DFT results

## orthorhombic CaPbSe2 (calcium lead selenide) (Cmmm)
r²SCAN+SOC results
unit cell volume: 223.1 Å³
number of formula units Z: 2

## trigonal Au2GaAlO4 (gold gallium aluminum oxide) (P-3m1)
r²SCAN results
unit-cell volume (8 atoms): 92.72 Å³
volume per atom: 11.59 Å³

## monoclinic Y2PtSe4 (yttrium platinum selenide) (P21/c)
r²SCAN+rVV10 results
cell volume (Z = 2): 336.6 Å³
volume per atom: 24.04 Å³

## orthorhombic PdGeTe (Pmn21)
WC results
volume of the conventional unit cell (6 atoms): 127.9 Å³

## LaGd (P63/mmc)
r²SCAN results
unit cell volume: 143.6 Å³
number of formula units Z: 2

## orthorhombic PdIr3O8 (palladium iridium oxide) (Cmmm)
r²SCAN results
volume of the conventional unit cell: 256.8 Å³
number of formula units Z: 2

## tetragonal SrAu2Si2 (strontium gold silicide) (P4/nmm)
r²SCAN results
cell volume V (Z = 2): 199.4 Å³

## tetragonal TmAu2 intermetallic (I4/mmm)
GGA-PBE results
volume of the conventional unit cell (Z = 2): 123.2 Å³

## CdIn2SiO6 (R3)
HSE results
cell volume V (hexagonal axes, 30 atoms): 342.4 Å³
volume per atom: 11.41 Å³

## Co2Al3 (I4/mmm)
r²SCAN+rVV10 results
volume of the conventional unit cell: 121.2 Å³
number of atoms in the cell: 10

## monoclinic GaIn3P3As (Pm)
SCAN+rVV10 results
cell volume: 197.0 Å³
number of atoms in the cell: 8

## tetragonal HfZrRu2Sn2 intermetallic (P-4m2)
r²SCAN results
unit cell volume (6 atoms): 126.8 Å³

## hexagonal ordered Si0.5Ge0.5 (P63/mmc)
r²SCAN results
unit cell volume: 71.49 Å³
number of atoms in the cell: 4

## Mg2Pt6B (Fm-3m)
GGA-PBEsol results
volume of the conventional unit cell (36 atoms): 520.8 Å³

## Cs4Sn3PbSb4 (P3m1)
HSE results
cell volume: 504.2 Å³
number of atoms in the cell: 12

## orthorhombic YInAsBr3 (Pmmm)
GGA-PBEsol results
volume of the unit cell: 180.9 Å³
number of atoms in the cell: 6